Simulation summary

Compound & Symmetry & Method & Result \\
\hline
BeHg₃Se₂Te₂ & No. 35 & PBEsol & unit cell volume (Z = 2) 450.6 Å³ \\
double perovskite Ba₂YbTaO₆ & - & r²SCAN & conventional cell volume (40 atoms) 592.4 Å³ \\
Ra2NdPtO6 & Fm-3m & r²SCAN & cell volume (40 atoms) 636.4 Å³ \\
Cu6SnWSe4S4 & Imm2 & LDA & cell volume (Z = 2) 636.7 Å³; volume per atom 19.90 Å³ \\
PdSn & No. 62 & r²SCAN & volume of the unit cell 156.2 Å³; number of atoms in the cell 8 \\
CdMgSSe & No. 156 & BLYP & cell volume 111.5 Å³; number of atoms in the cell 4 \\
V₃O₄ & No. 13 & r²SCAN & unit cell volume (14 atoms) 143.4 Å³ \\
lithium indium oxide (LiInO₂) & No. 187 & PBE & conventional cell volume 50.95 Å³; number of atoms in the cell 4; volume per atom 12.74 Å³ \\
SrTeF₆ & No. 12 & r²SCAN & unit cell volume (Z = 2) 362.0 Å³; volume per atom 22.62 Å³ \\
Eu₂O₂Te & No. 139 & r²SCAN & unit cell volume 211.7 Å³; number of formula units Z 2 \\
Si3As4O12 & I-43d & r²SCAN+rVV10 & unit cell volume 1044 Å³; number of formula units Z 4 \\
TiNbAlC & No. 186 & optB88-vdW & unit-cell volume (Z = 2) 114.2 Å³ \\